Calculated properties

tetragonal Al<sub>2</sub>Pt<sub>2</sub>Sr (space group P4/nmm, No. 129)
functional: DFT-r2SCAN
volume of the conventional unit cell: 197.5 Å³
number of formula units Z: 2

SnSSe (space group P3m1)
functional: CHGNet 0.3.0+D3(BJ) (machine-learned potential)
volume of the conventional unit cell (15 atoms): 351.1 Å³

orthorhombic BeSr<sub>2</sub>P<sub>2</sub> (space group Cmc2<sub>1</sub>, No. 36)
functional: DFT-r2SCAN
volume of the conventional unit cell (Z = 4): 495.8 Å³

triclinic SiO<sub>2</sub> (space group P1, No. 1)
functional: rigid-ion Morse (force field)
volume of the conventional unit cell (12 atoms): 214.2 Å³
volume per atom: 17.85 Å³

monoclinic In<sub>5</sub>I<sub>6</sub> (space group C2/m, No. 12)
functional: r2SCAN+rVV10
volume of the conventional unit cell (Z = 2): 878.2 Å³
volume per atom: 39.92 Å³

cubic Bi<sub>3</sub>Pb<sub>4</sub>Au<sub>4</sub>Sb (space group P-43m, No. 215)
functional: DFT-PBEsol
volume of the conventional unit cell: 330.1 Å³
number of atoms in the cell: 12

Ru (space group Fm-3m)
functional: PET-OMAD-S (machine-learned potential)
volume of the conventional unit cell (4 atoms): 53.49 Å³

rocksalt RbBr (space group Fm-3m, No. 225)
functional: DFT-PBE
volume of the conventional unit cell: 346.2 Å³
number of formula units Z: 4

trigonal NbTaSe<sub>2</sub>Te<sub>2</sub> (space group P3m1, No. 156)
functional: r2SCAN+D3(BJ)
volume of the conventional unit cell (6 atoms): 148.4 Å³
volume per atom: 24.74 Å³

triclinic InLi<sub>2</sub>RbBr<sub>5</sub>Cl (space group P1, No. 1)
functional: r2SCAN+rVV10
volume of the conventional unit cell: 310.2 Å³
number of formula units Z: 1

MgMnF6 (space group R-3)
functional: r2SCAN+U
volume of the conventional unit cell (hexagonal axes, Z = 3): 280.8 Å³

hexagonal NbS<sub>2</sub> (space group P6<sub>3</sub>mc, No. 186)
functional: PBE+D3(BJ)
volume of the conventional unit cell (6 atoms): 111.2 Å³
volume per atom: 18.54 Å³

CoAl2O4 (space group Fd-3m)
functional: DFT-PBEsol
remark: not the ground state
volume of the conventional unit cell (56 atoms): 529.2 Å³
volume per atom: 9.449 Å³

monoclinic In<sub>2</sub>S<sub>3</sub> (space group Cc, No. 9)
functional: DFT-PBEsol
volume of the conventional unit cell: 508.1 Å³
number of atoms in the cell: 20
volume per atom: 25.40 Å³

In3Sn3GaBi (space group Pmm2)
functional: DFT-PBEsol
volume of the conventional unit cell (Z = 1): 205.2 Å³

tetragonal Al<sub>2</sub>Ag<sub>2</sub>La (space group I4/mmm, No. 139)
functional: OFR2
volume of the conventional unit cell (10 atoms): 209.9 Å³

Sc2Nb2AlGa3Sb4 (space group Cm)
functional: DFT-PBEsol
volume of the conventional unit cell (24 atoms): 464.6 Å³

orthorhombic TmLaS<sub>3</sub> (space group Pnma, No. 62)
functional: DFT-r2SCAN
volume of the conventional unit cell: 1408 Å³
number of atoms in the cell: 60
volume per atom: 23.46 Å³

orthorhombic Ti<sub>3</sub>Y<sub>2</sub>O<sub>7</sub>S<sub>2</sub> (space group Cmc2<sub>1</sub>, No. 36)
functional: DFT-HSE06
volume of the conventional unit cell (56 atoms): 824.9 Å³

LiCaBi (space group Pnma)
functional: DFT-PBEsol
volume of the conventional unit cell (Z = 4): 302.9 Å³

rhombohedral LaLi<sub>7</sub>Ge<sub>2</sub> (space group R-3m, No. 166)
functional: r2SCAN+rVV10
volume of the conventional unit cell (hexagonal axes): 588.0 Å³
number of formula units Z: 3

tetragonal TcK<sub>2</sub>F<sub>6</sub> (space group P4<sub>2</sub>/mnm, No. 136)
functional: DFT-r2SCAN
volume of the conventional unit cell (18 atoms): 335.5 Å³
volume per atom: 18.64 Å³

orthorhombic HgCl<sub>2</sub> (space group Pnma, No. 62)
functional: BEEF-vdW
remark: it relaxed far from the starting structure
volume of the conventional unit cell: 418.9 Å³
number of atoms in the cell: 12

trigonal Nb<sub>2</sub>SSe<sub>3</sub> (space group P3m1, No. 156)
functional: PBE+D3(BJ)
volume of the conventional unit cell: 123.7 Å³
number of formula units Z: 1

tetragonal BiCo<sub>2</sub>Y<sub>5</sub> (space group I4/mcm, No. 140)
functional: DFT-PBEsol
volume of the conventional unit cell: 765.1 Å³
number of formula units Z: 4

cubic InIr (space group Pm-3m, No. 221)
functional: DFT-r2SCAN
volume of the conventional unit cell: 33.53 Å³
number of formula units Z: 1

triclinic C<sub>3</sub>S<sub>8</sub> (space group P-1, No. 2)
functional: optPBE-vdW
volume of the conventional unit cell: 477.4 Å³
number of formula units Z: 2

SrScNi2Ga2 (space group P-3m1)
functional: DFT-HSE06
volume of the conventional unit cell (Z = 1): 116.1 Å³
volume per atom: 19.36 Å³

tetragonal MoPbBa<sub>2</sub>O<sub>6</sub> (space group P4/mmm, No. 123)
functional: DFT-PBE
volume of the conventional unit cell: 156.7 Å³
number of formula units Z: 1
volume per atom: 15.67 Å³

hexagonal Zn<sub>2</sub>Ca<sub>2</sub>I (space group P6<sub>3</sub>/mmc, No. 194)
functional: r2SCAN+rVV10
volume of the conventional unit cell (10 atoms): 271.2 Å³

orthorhombic Nb<sub>2</sub>Hf<sub>3</sub>C<sub>2</sub>N<sub>3</sub> (space group Imm2, No. 44)
functional: DFT-r2SCAN
volume of the conventional unit cell: 230.0 Å³
number of atoms in the cell: 20

tetragonal Cd<sub>2</sub>ZnBeSe<sub>4</sub> (space group P-42m, No. 111)
functional: DFT-PBEsol
volume of the conventional unit cell: 187.7 Å³
number of atoms in the cell: 8